First-principles data

KHg2F6 (C2/m) by r2SCAN+rVV10 -> unit-cell volume 338.4 Å³, number of atoms in the cell 18
Sr4NiAu (Pmc21) by DFT-r2SCAN -> unit-cell volume (12 atoms) 447.5 Å³